Computed values

SrCaS2 (P4/nmm) / r2SCAN+rVV10 / bulk over shear modulus 1.48 / longitudinal sound speed 5.90 km/s / transverse sound speed 3.52 km/s / mean sound speed 3.89 km/s / Debye temperature 396 K / minimum lattice thermal conductivity 0.84 W/(m K)
LaVSi₃ (P6₃/mmc) / r2SCAN meta-GGA (remark: metallic, and in good metals electrons carry most of the heat) / bulk over shear modulus 1.20 / longitudinal sound speed 6.43 km/s / transverse sound speed 4.04 km/s / mean sound speed 4.45 km/s / Debye temperature 503 K / minimum lattice thermal conductivity 1.2 W/(m K)
SrNiZr₂N₄ (Cmcm) / r2SCAN meta-GGA (remark: metallic, and in good metals electrons carry most of the heat) / bulk over shear modulus 1.71 / longitudinal sound speed 7.09 km/s / transverse sound speed 4.06 km/s / mean sound speed 4.52 km/s / Debye temperature 572 K / minimum lattice thermal conductivity 1.5 W/(m K)
Y₄Bi₂PTe (P2/m) / r2SCAN+rVV10 (remark: metallic, and in good metals electrons carry most of the heat) / bulk over shear modulus 1.59 / longitudinal sound speed 4.32 km/s / transverse sound speed 2.52 km/s / mean sound speed 2.80 km/s / Debye temperature 273 K / minimum lattice thermal conductivity 0.56 W/(m K)